Compound  Space group  Case  Functional  Result
AmPuRa2O6  Fm-3m  -  r²SCAN shifted to the HSE06 gap  refractive index n (λ → ∞) 3.09; high-frequency dielectric constant ε_∞ 9.57; absorption threshold for vertical transitions at α = 1 μm⁻¹ 1.47 eV; theoretical excess of the optical onset over the energy gap 0.19 eV; absorption threshold for vertical transitions at α = 10 μm⁻¹ 1.54 eV
rutile VO2  -  under +3.38% shear between [110] and [001]  PBEsol  magnetic moment 0.3 μ_B/atom